Q: What does r2SCAN give for Sr2Sn [Pnma]?
A: The Sr–Sn nearest-neighbor distance is 3.33 Å.

Q: What does HSE06 give for the (31-1) surface of Co2(OH)3Cl [C2/m] (ending in OHCl over 2 Co, from the bulk band edges)?
A: The surface EA is 3.04 eV.

Q: What does r2SCAN give for Sr3MgSi2O8 [No. 15]?
A: The u_rms(Si) along a at 298 K is 0.065 Å, the r.m.s. amplitude of vibration of silicon parallel to the b axis at 298 K is 0.063 Å, the root-mean-square displacement of silicon along the c axis at 298 K is 0.062 Å, the u_rms(O) along a at 298 K is 0.104 Å, the r.m.s. amplitude of vibration of oxygen parallel to the b axis at 298 K is 0.094 Å and the root-mean-square displacement of oxygen along the c axis at 298 K is 0.093 Å.

Task: estimate the r2SCAN result for the (11-1) surface of ZnPdF5 [C2/c] (ending in Zn over 2 F).
Answer: local moment on the palladium atoms nearest the surface 0.00 μB

Q: What does r2SCAN give for Sc7Co2S2 [No. 44]?
A: The real part of the dielectric function at 633 nm is 3.5 and the ε2 at 633 nm is 17.

Task: estimate the r2SCAN result for SrBeO2 [No. 152].
Answer: bulk modulus K 129 GPa

Task: estimate the GW (G0W0 from r²SCAN) result for CdBr2 [No. 122].
Answer: calculated energy band gap 4.81 eV
Experiment gives CdBr2 (R-3m) a band gap of 4.47 eV.

Q: What does r2SCAN give for Sr2Zn3Al2 [C2/m]?
A: The wavelength of the reflectance dip is 700 nm and the reflectance at the local minimum of the reflection spectrum is 58 %.